Simulation summary

r²SCAN gives TiZn₂Sn (P4/mmm, no. 123) a modulus of elasticity in shear of 64 GPa and a Young's modulus of 161 GPa. r²SCAN predicts that Ca₂Pd₁₂As₇ (P3̄, no. 147) has a free-carrier plasma frequency of 2.67 eV, a root-mean-square Fermi velocity of 2.90 ×10⁵ m/s, a λ × ρ0 of 21.3 ×10⁻¹⁶ Ω m², a ħω_p,min of 2.36 eV, a largest principal plasma frequency of 3.20 eV and a resistivity × MFP along the best axis of 15.9 ×10⁻¹⁶ Ω m². r²SCAN predicts that CaPd4In2Ga (R-3m) has a hyperbolic bandwidth of 0.00 eV and a mean imaginary dielectric constant ε₂ due to interband transitions at wavelengths of 800 to 2500 nm of 28. r²SCAN gives Rb₂ScInO₄ (P3̄m1, no. 164) a zz component of the Rb electric-field-gradient tensor in its principal axis system of -16.0 ×10²¹ V/m², an EFG asymmetry (Rb) of 0.00, a magnitude of the Rb quadrupole coupling constant of 51.8 MHz, a position of the highest-frequency peak in the rubidium NQR spectrum of 25.9 MHz, a zz component of the Sc electric-field-gradient tensor in its principal axis system of 3.81 ×10²¹ V/m² and an EFG asymmetry (Sc) of 0.00. r²SCAN gives Ti₃MoMn (Cmcm, no. 63) a zz component of the Mo electric-field-gradient tensor in its principal axis system of -1.19 ×10²¹ V/m², an EFG asymmetry (Mo) of 0.33, a magnitude of the Mo quadrupole coupling constant of 0.631 MHz, a position of the highest-frequency peak in the molybdenum NQR spectrum of 0.185 MHz, a zz component of the Mn electric-field-gradient tensor in its principal axis system of -0.89 ×10²¹ V/m² and an EFG asymmetry (Mn) of 0.52. r²SCAN+rVV10 gives W(110) on Ti-ended Ti3AlC2(0001) (312 MAX structure) a W_sep of 5.12 J/m^2, a min(W_sep, 2γ_metal) of 5.12 J/m^2, a wetting angle of 72 degrees and a film–substrate separation of 2.46 angstrom. r²SCAN gives ThRuH₆ (R3̄m, no. 166) a DOS effective mass md* of the conduction band of 2.7 m_0, an effective density of states in the conduction band at 300 K of 1.1e+20 cm⁻³, a splitting between the lowest and second-lowest conduction bands of 0.99 eV, a hole effective mass mp* of 3.3 m_0, a density of states effective mass of holes of 17 m_0 and a valence band effective density of states Nv at 300 K of 1.7e+21 cm⁻³. r²SCAN+rVV10 predicts that AlSe (P6₃/mmc, no. 194) has an out-of-plane distance between a layer's outermost nuclei of 4.87 angstrom, a strain ε of the layer when freed from the bulk of 0.0 %, a centre-to-centre layer separation in the crystal of 8.24 angstrom and a shortest interlayer contact of 4.01 angstrom. r²SCAN gives Pt₅Cu₂In (Pbam, no. 55) a density of states at the Fermi energy including spin-orbit interaction of 0.55 per eV per atom. HSE gives Na₂Co(SeO₄)₂·2H₂O (P1̄, no. 2) an ion-clamped dielectric constant of 2.65, a refractive index n of 1.63, a n_max − n_min of 0.055, a reflectivity below the band gap of 0.057 and an electronic part of the polarisability (αel) of 17.3 Å³ per formula unit. PBE0 gives the Mg-vacancy pair (Mg_B–Va_B) in hexagonal BN (remark: Mg_B–v_B(-3) may not be converged; Mg_B–v_B(-4) may not be converged; Mg_B–v_B can rearrange into a lower defect) a (3−/4−) defect level above the top of the valence band of 5.68 eV. r²SCAN predicts that TiTaNbRh (F-43m) has a Ti 3d orbital occupancy per atom of 2.8, an EF-referenced center of mass of the occupied Ti 3d partial DOS of -1.60 eV, a Ta 5d orbital occupancy per atom of 3.9, an EF-referenced center of mass of the occupied Ta 5d partial DOS of -2.23 eV, a Nb 4d orbital occupancy per atom of 4.6 and an EF-referenced center of mass of the occupied Nb 4d partial DOS of -1.60 eV.